[r2SCAN meta-GGA] tetragonal Cu₂In₃Ga (P-4m2, no. 115): hull distance = 28 meV per atom, atomisation energy per atom = 3.03 eV per atom, N(EF) = 0.31 per eV per atom, γ_bare = 4.44 mJ/(mol K²), density = 7.63 g/cm³
[r2SCAN meta-GGA] triclinic VNi₄Pd₂ (P1, no. 1): hull distance = 83 meV per atom, atomisation energy per atom = 4.57 eV per atom, N(EF) = 1.01 per eV per atom, γ_bare = 16.66 mJ/(mol K²), density = 9.77 g/cm³
[r2SCAN meta-GGA] rhombohedral Fe₄Co₈GaGe₃ (R-3m, no. 166): hull distance = 0.0 meV per atom, atomisation energy per atom = 4.66 eV per atom, N(EF) = 0.16 per eV per atom, γ_bare = 5.9 mJ/(mol K²), density = 8.85 g/cm³
[r2SCAN meta-GGA] monoclinic Ag₁₃In₅ (Pm, no. 6): hull distance = 39 meV per atom, atomisation energy per atom = 2.76 eV per atom, N(EF) = 0.24 per eV per atom, γ_bare = 10.1 mJ/(mol K²), density = 9.72 g/cm³
[r2SCAN meta-GGA] orthorhombic ScZr₂Ni₄Ge₄ (Immm, no. 71): hull distance = 0.0 meV per atom, atomisation energy per atom = 5.26 eV per atom, N(EF) = 0.55 per eV per atom, γ_bare = 14.3 mJ/(mol K²), density = 7.58 g/cm³
[r2SCAN meta-GGA] orthorhombic MgAgAl (Amm2, no. 38): hull distance = 23 meV per atom, atomisation energy per atom = 2.85 eV per atom, N(EF) = 0.25 per eV per atom, γ_bare = 1.80 mJ/(mol K²), density = 4.85 g/cm³
[r2SCAN meta-GGA] monoclinic Mg₃Rh₂Zn₄ (C2/m, no. 12): hull distance = 63 meV per atom, atomisation energy per atom = 2.79 eV per atom, N(EF) = 0.33 per eV per atom, γ_bare = 7.11 mJ/(mol K²), density = 6.71 g/cm³
[r2SCAN meta-GGA] tetragonal CuAuO₂ (I4₁22, no. 98): hull distance = 152 meV per atom, atomisation energy per atom = 3.59 eV per atom, N(EF) = 0.36 per eV per atom, γ_bare = 3.44 mJ/(mol K²), density = 9.50 g/cm³, ΔEf with SOC = -0.348 eV per atom